ScCuS2 (No. 156) by PBE → volume of the unit cell (Z = 1) 73.61 Å³
hcp Ru (No. 194) by SevenNet-0 (machine-learned potential) → volume of the unit cell (2 atoms) 27.90 Å³
Ga3PAs2 (Imm2) by r2SCAN+D3(BJ)-ATM → volume of the unit cell (Z = 2) 259.6 Å³
CsPbCl2F (P4/mmm) by r2SCAN → volume of the unit cell (Z = 1) 158.6 Å³
Sr2SbH (No. 129) by r2SCAN+rVV10 → volume of the unit cell 214.6 Å³, number of atoms in the cell 8, volume per atom 26.82 Å³
MgPbZn2Se4 (No. 121) by PBEsol → volume of the unit cell 430.1 Å³, number of formula units Z 2
Zr4PdAg (No. 123) by HISS → volume of the unit cell 124.8 Å³, number of formula units Z 1
TiVGe4 (No. 22) by PET-OMAD-S (machine-learned potential) → volume of the unit cell 356.6 Å³, number of atoms in the cell 24
CaCdSi2P4 (No. 82) by r2SCAN → volume of the unit cell (Z = 2) 350.1 Å³, volume per atom 21.88 Å³
Ta2W7 (No. 164) by EAM (force field) → volume of the unit cell (9 atoms) 146.1 Å³
Cs2UI4Cl2 (C2/m) by r2SCAN+U → volume of the unit cell 788.0 Å³, number of atoms in the cell 18
Ti7Co6Cu2Sb8 (No. 44) by r2SCAN → volume of the unit cell 810.1 Å³, number of atoms in the cell 46
AgIn (No. 194) by PBEsol → volume of the unit cell 88.34 Å³, number of atoms in the cell 4
Ta2W4Ga5B3 (No. 5) by PBEsol → volume of the unit cell (Z = 2) 383.6 Å³, volume per atom 13.70 Å³
EuBS3O12 (No. 15) by r2SCAN → volume of the unit cell (Z = 8) 1746 Å³
TaNi6Si4 (P-6m2) by r2SCAN+rVV10 → volume of the unit cell (11 atoms) 127.9 Å³
Ti3Pb (P63/mmc) by RPBE → volume of the unit cell (Z = 2) 154.7 Å³, volume per atom 19.34 Å³
Mo3FeN4 (P2/m) by PBE → volume of the unit cell (Z = 1) 78.57 Å³
ZrTaSnS6 (No. 8) by rev-vdW-DF2 → volume of the unit cell 392.4 Å³, number of formula units Z 2
LaAcAg2P4 (No. 8) by r2SCAN+rVV10 → volume of the unit cell (Z = 2) 345.3 Å³
TiMoSi (No. 189) by PET-OMat-S (machine-learned potential) → volume of the unit cell 136.5 Å³, number of atoms in the cell 9
chalcopyrite CdGeAs2 (I-42d) by PBEsol+D3 → volume of the unit cell (16 atoms) 389.1 Å³
LaAg2Al3 (No. 191) by r2SCAN → volume of the unit cell (6 atoms) 119.3 Å³, volume per atom 19.88 Å³
MoMnB2 (No. 109) by MACE-MPA-0 (machine-learned potential) → volume of the unit cell 150.2 Å³, number of formula units Z 4
RhTaO4 (No. 65) by PBEsol → volume of the unit cell (Z = 2) 132.3 Å³
TiSnSi2O8 (No. 71) by rigid-ion Morse (force field) → volume of the unit cell 233.6 Å³, number of atoms in the cell 24
ZrIrCo (No. 74) by r2SCAN → volume of the unit cell (12 atoms) 181.2 Å³
MoN (No. 139) by PBE+rVV10L → volume of the unit cell (Z = 4) 93.70 Å³
Cu5Ga (No. 65) by PBEsol → volume of the unit cell (12 atoms) 141.5 Å³, volume per atom 11.79 Å³
Ag3Sc3AlS8 (No. 166) by r2SCAN → volume of the unit cell (hexagonal axes) 893.7 Å³, number of formula units Z 3, volume per atom 19.86 Å³
Pt3PdGeSi3 (Pm) by PET-MAD-S 1.6 (machine-learned potential) → volume of the unit cell 123.0 Å³, number of formula units Z 1
LiGaO2 (No. 141) by PBEsol → volume of the unit cell 139.2 Å³, number of atoms in the cell 16